When defect chalcopyrite ZnGa2Se4 (I-4) is calculated with r2SCAN (remark: signs depend on the cell's orientation), the second-harmonic coefficient (d14) is 35.7 pm/V and the second-harmonic coefficient (d31) is -2.96 pm/V.

We ran r2SCAN on AgNO3 (R3m) (remark: signs depend on the cell's orientation) and found that its second-harmonic coefficient (d22) is 6.99 pm/V, its second-harmonic coefficient (d31) is 3.25 pm/V and its second-harmonic coefficient (d33) is 1.06 pm/V.

We ran r2SCAN on Bi4MgO8 (P1) (remark: signs depend on the cell's orientation) and found that its second-harmonic coefficient (d22) is 27.5 pm/V, its second-harmonic coefficient (d33) is -22.1 pm/V, its second-harmonic coefficient (d11) is 16.9 pm/V, its second-harmonic coefficient (d32) is -11.9 pm/V, its second-harmonic coefficient (d16) is 8.97 pm/V and its second-harmonic coefficient (d31) is 5.12 pm/V.

When Mg2InVN4 (Pmn2_1) is calculated with r2SCAN (remark: signs depend on the cell's orientation), the second-harmonic coefficient (d33) is -13.0 pm/V, the second-harmonic coefficient (d31) is 9.57 pm/V and the second-harmonic coefficient (d32) is 7.73 pm/V.

When SrAl2As2O7 (R32) is calculated with r2SCAN (remark: signs depend on the cell's orientation), the second-harmonic coefficient (d11) is 1.60 pm/V.

When ordered CuIn0.5Al0.5Te2 (I-4) is calculated with r2SCAN (remark: signs depend on the cell's orientation), the second-harmonic coefficient (d14) is 93.2 pm/V and the second-harmonic coefficient (d31) is -19.1 pm/V.

We ran r2SCAN on CaSn(SO4)3 (R3c) (remark: signs depend on the cell's orientation) and found that its second-harmonic coefficient (d33) is 1.00 pm/V, its second-harmonic coefficient (d22) is 0.23 pm/V and its second-harmonic coefficient (d31) is 0.17 pm/V.

We ran r2SCAN on Ca4Hf4O11 (Pm) (remark: signs depend on the cell's orientation) and found that its second-harmonic coefficient (d12) is -15.3 pm/V, its second-harmonic coefficient (d33) is -12.5 pm/V, its second-harmonic coefficient (d11) is 11.1 pm/V, its second-harmonic coefficient (d31) is -8.12 pm/V, its second-harmonic coefficient (d13) is -7.47 pm/V and its second-harmonic coefficient (d32) is -3.74 pm/V.

When MgHg2S3 (Cmc2_1) is calculated with r2SCAN (remark: signs depend on the cell's orientation), the second-harmonic coefficient (d33) is 29.2 pm/V, the second-harmonic coefficient (d32) is -17.9 pm/V and the second-harmonic coefficient (d31) is -14.4 pm/V.

When oxyapatite (Ca10O(PO4)6) is calculated with r2SCAN (remark: signs depend on the cell's orientation), the second-harmonic coefficient (d11) is -0.92 pm/V and the second-harmonic coefficient (d22) is 0.52 pm/V.

We ran r2SCAN on SrGeO4H2 (I-42d) (remark: signs depend on the cell's orientation) and found that its second-harmonic coefficient (d14) is -0.58 pm/V.

When Ca4Bi6O13 (Amm2) is calculated with r2SCAN (remark: signs depend on the cell's orientation), the second-harmonic coefficient (d32) is 4.17 pm/V, the second-harmonic coefficient (d33) is 1.71 pm/V and the second-harmonic coefficient (d31) is -0.86 pm/V.

We ran r2SCAN on K5Nb(CN)8 (I-4) (remark: signs depend on the cell's orientation) and found that its second-harmonic coefficient (d31) is 0.61 pm/V and its second-harmonic coefficient (d14) is -0.12 pm/V.

When InSnO2F (P4mm) is calculated with r2SCAN (remark: signs depend on the cell's orientation), the second-harmonic coefficient (d33) is -12.6 pm/V and the second-harmonic coefficient (d31) is -0.45 pm/V.

When Nb12MoO33 (P1) is calculated with r2SCAN (remark: signs depend on the cell's orientation), the second-harmonic coefficient (d33) is 0.00 pm/V, the second-harmonic coefficient (d16) is 0.00 pm/V, the second-harmonic coefficient (d23) is 0.00 pm/V and the second-harmonic coefficient (d32) is 0.00 pm/V.

When Na3VO4·3H2O (R3) is calculated with r2SCAN (remark: signs depend on the cell's orientation), the second-harmonic coefficient (d22) is 1.79 pm/V, the second-harmonic coefficient (d33) is 1.59 pm/V, the second-harmonic coefficient (d31) is -0.98 pm/V and the second-harmonic coefficient (d11) is 0.43 pm/V.

We ran r2SCAN on MgCd7Te8 (F-43m) (remark: signs depend on the cell's orientation) and found that its second-harmonic coefficient (d14) is 54.8 pm/V.

We ran r2SCAN on ZnGaAlTe4 (I-4) (remark: signs depend on the cell's orientation) and found that its second-harmonic coefficient (d14) is 71.5 pm/V and its second-harmonic coefficient (d31) is -8.37 pm/V.

When ordered Mg0.5Hg0.5Se0.5S0.5 (R3m) is calculated with r2SCAN (remark: signs depend on the cell's orientation), the second-harmonic coefficient (d33) is -48.2 pm/V, the second-harmonic coefficient (d22) is 44.2 pm/V and the second-harmonic coefficient (d31) is -21.7 pm/V.

When ordered MoSe0.5S1.5 (P3m1) is calculated with r2SCAN (remark: signs depend on the cell's orientation), the second-harmonic coefficient (d33) is 23.4 pm/V, the second-harmonic coefficient (d22) is -6.16 pm/V and the second-harmonic coefficient (d31) is 3.16 pm/V.

We ran r2SCAN on YCuSc4S8 (R3m) (remark: signs depend on the cell's orientation) and found that its second-harmonic coefficient (d33) is 63.8 pm/V, its second-harmonic coefficient (d31) is -30.5 pm/V and its second-harmonic coefficient (d22) is 27.1 pm/V.

When Zr2TiSnO8 (P2) is calculated with r2SCAN (remark: signs depend on the cell's orientation), the second-harmonic coefficient (d22) is 3.42 pm/V, the second-harmonic coefficient (d23) is 2.08 pm/V, the second-harmonic coefficient (d14) is -0.45 pm/V and the second-harmonic coefficient (d16) is 0.22 pm/V.

When BaSrNF (R3m) is calculated with r2SCAN (remark: signs depend on the cell's orientation), the second-harmonic coefficient (d22) is -48.6 pm/V, the second-harmonic coefficient (d31) is -27.3 pm/V and the second-harmonic coefficient (d33) is -2.11 pm/V.

When Li4Zn(NH2)6 (C222_1) is calculated with r2SCAN (remark: signs depend on the cell's orientation), the second-harmonic coefficient (d14) is 1.16 pm/V.